With r²SCAN, we obtain for Sr2PdAgP2 [P-6m2, hexagonal] a unit cell volume (Z = 1) of 136.1 Å³.
Calculations on ordered In0.75Al0.25As [P3m1, trigonal] with r2SCAN+rVV10 yield a unit cell volume (8 atoms) of 214.0 Å³ and a volume per atom of 26.75 Å³.
Calculations on Sn2Ge3C7 [P3m1] with GGA-PBEsol yield a unit cell volume (12 atoms) of 150.2 Å³.
Calculations on LiZrIrSn [F-43m] with GGA-PBE yield a unit cell volume (16 atoms) of 273.3 Å³.
Calculations on Cu3VSe2S2 [Cmm2, orthorhombic] with GGA-PBEsol yield a unit cell volume (16 atoms) of 317.9 Å³ and a volume per atom of 19.87 Å³.
With SevenNet-l3i5 (machine-learned potential), we obtain for SnHf3O8 [C2/m, monoclinic] a unit cell volume of 305.0 Å³, a number of formula units Z of 2 and a volume per atom of 12.71 Å³.
With GGA-PBEsol, we obtain for MgHg2MnTe4 [P-4m2, tetragonal] a unit cell volume of 263.8 Å³, a number of formula units Z of 1 and a volume per atom of 32.97 Å³.
Calculations on MgIn2S4 [P-42m] with vdW-DF yield a unit cell volume of 191.0 Å³ and a number of formula units Z of 1.
With DFT-LDA, we obtain for Ga2PN [P-4m2, tetragonal] a unit cell volume of 61.57 Å³ and a number of atoms in the cell of 4.
With r2SCAN+rVV10, we obtain for Cs7Ga9S16 [P2, monoclinic] a unit cell volume (Z = 1) of 950.1 Å³ and a volume per atom of 29.69 Å³.
Calculations on Zr2RuC [P63/mmc, hexagonal] with AM05 yield a unit cell volume of 121.3 Å³ and a number of atoms in the cell of 8.
With PET-OMATPES (a learned potential that was trained on r2SCAN), at its own relaxed structure and not DFT's, we obtain for o-lithium borohydride a unit cell volume (24 atoms) of 201.8 Å³.
With GGA-PBEsol, we obtain for NdNi2Ge2 [I4/mmm, tetragonal] a unit cell volume (10 atoms) of 162.3 Å³.
Calculations on KH4ClF4 [I41/a] with r2SCAN+rVV10 yield a unit cell volume (40 atoms) of 598.0 Å³.
With HSE, we obtain for ScCuPb [P63mc, hexagonal] a unit cell volume of 120.8 Å³ and a number of formula units Z of 2.
Calculations on Cu4In4Se7S [Imm2] with PET-OMAD-S (machine-learned potential) yield a unit cell volume (32 atoms) of 756.9 Å³.
With GGA-PBEsol, we obtain for Cr2Ta2C3 [C2/m, monoclinic] a unit cell volume (Z = 2) of 149.1 Å³.
With GGA-PBEsol, we obtain for cubic perovskite calcium stannate [Pm-3m, cubic] a unit cell volume (Z = 1) of 65.12 Å³.
With GGA-PBEsol, we obtain for lithium peroxide (LiO) [P42/mmc, tetragonal] a unit cell volume of 41.72 Å³ and a number of atoms in the cell of 4.
With GGA-PBEsol, we obtain for cubic Rb2KInF6 a unit cell volume (Z = 4) of 756.4 Å³.
Calculations on Li3Ag [Pm-3m, cubic] with PET-OMAD-S (machine-learned potential) yield a unit cell volume (4 atoms) of 65.42 Å³.
With r2SCAN+rVV10, we obtain for VOBr [Pmmn] a unit cell volume of 107.4 Å³ and a number of atoms in the cell of 6.
With MEAM (force field), we obtain for CrFe2Ni5 [I4/mmm] a unit cell volume (16 atoms) of 181.2 Å³.
Calculations on NiPtAg2Cu4 [P4/mmm, tetragonal] with PET-OMAD-S (machine-learned potential) yield a unit cell volume of 208.0 Å³ and a number of formula units Z of 2.